FeMnYP2 (I-4m2) by DFT-r2SCAN -> average volume of yttrium atoms by Bader partitioning 14.5 Å³, average volume of manganese atoms by Bader partitioning 11.1 Å³, average volume of iron atoms by Bader partitioning 11.7 Å³, average volume of phosphorus atoms by Bader partitioning 18.5 Å³
InWO4F (C2/m) by DFT-r2SCAN -> average volume of indium atoms by Bader partitioning 11.5 Å³, average volume of tungsten atoms by Bader partitioning 11.9 Å³, average volume of oxygen atoms by Bader partitioning 18.4 Å³, average volume of fluorine atoms by Bader partitioning 16.6 Å³
TbB12 (Fm-3m) by DFT-r2SCAN -> average volume of terbium atoms by Bader partitioning 13.5 Å³, average volume of boron atoms by Bader partitioning 7.7 Å³
Pd2Y5Te2 (Cmce) by r²SCAN+rVV10 -> average volume of yttrium atoms by Bader partitioning 17.3 Å³, average volume of palladium atoms by Bader partitioning 33.0 Å³, average volume of tellurium atoms by Bader partitioning 41.3 Å³
Heusler Pd2TiSn (Fm-3m) by DFT-r2SCAN -> average volume of palladium atoms by Bader partitioning 18.9 Å³, average volume of titanium atoms by Bader partitioning 10.4 Å³, average volume of tin atoms by Bader partitioning 17.9 Å³
SnMgTe2 (R-3m) by r²SCAN+rVV10 -> average volume of magnesium atoms by Bader partitioning 7.1 Å³, average volume of tin atoms by Bader partitioning 25.1 Å³, average volume of tellurium atoms by Bader partitioning 42.2 Å³
Ga3V4Zr2C3 (C2/c) by DFT-r2SCAN -> average volume of zirconium atoms by Bader partitioning 13.9 Å³, average volume of vanadium atoms by Bader partitioning 9.6 Å³, average volume of gallium atoms by Bader partitioning 18.4 Å³, average volume of carbon atoms by Bader partitioning 11.5 Å³
Nb3VGa2C2 (P3m1) by DFT-r2SCAN -> average volume of niobium atoms by Bader partitioning 13.6 Å³, average volume of vanadium atoms by Bader partitioning 9.8 Å³, average volume of gallium atoms by Bader partitioning 19.0 Å³, average volume of carbon atoms by Bader partitioning 11.0 Å³
Cs-I by DFT-r2SCAN -> average volume of cesium atoms by Bader partitioning 120.2 Å³
Ru5VSc2Si2 (P4/mbm) by DFT-r2SCAN -> average volume of scandium atoms by Bader partitioning 10.3 Å³, average volume of vanadium atoms by Bader partitioning 9.9 Å³, average volume of ruthenium atoms by Bader partitioning 19.3 Å³, average volume of silicon atoms by Bader partitioning 10.0 Å³
Cu4ZrSc5 (P4/mmm) by DFT-r2SCAN -> average volume of scandium atoms by Bader partitioning 12.2 Å³, average volume of zirconium atoms by Bader partitioning 31.1 Å³, average volume of copper atoms by Bader partitioning 22.7 Å³
SrBa2F6 (Immm) by DFT-r2SCAN -> average volume of barium atoms by Bader partitioning 23.9 Å³, average volume of strontium atoms by Bader partitioning 17.0 Å³, average volume of fluorine atoms by Bader partitioning 16.3 Å³